DFT results

alpha-aluminium oxide in R-3c, no. 167, Mg–La defect pair (Mg$_\text{Al}$–La$_\text{Al}$)
functional: HSE
binding energy (positive if they attract) (La_Al(+2) + Mg_Al(0) → La_Al–Mg_Al(+2)): 0.63 eV
binding energy (positive if they attract) (La_Al(+1) + Mg_Al(-1) → La_Al–Mg_Al(0)): 0.78 eV
binding energy (positive if they attract) (La_Al(0) + Mg_Al(-1) → La_Al–Mg_Al(-1)): 0.07 eV

C-type yttrium(III) oxide, Si–Ge defect pair (Si$_\text{Y}$–Ge$_\text{Y}$)
functional: HSE
binding energy (positive if they attract) (Fermi level at mid-gap): 0.54 eV
binding energy (positive if they attract) (between neutral defects): 3.13 eV

baddeleyite (zirconium oxide), F–Y defect pair (F$_\text{i}$–Y$_\text{Zr}$)
functional: HSE
remark: Y_Zr–F_i can rearrange into a lower defect; F_i can rearrange into a lower defect
binding energy (positive if they attract) (Fermi level at mid-gap): 0.20 eV
binding energy (positive if they attract) (Fermi level at the conduction band's bottom): 0.20 eV

beta-silicon nitride in P6$_{3}$/m, no. 176, O–O defect pair (O$_\text{N}$–O$_\text{N}$)
functional: r²SCAN
binding energy (positive if they attract) (O_N(+1) + O_N(+1) → O_N–O_N(+2)): -0.54 eV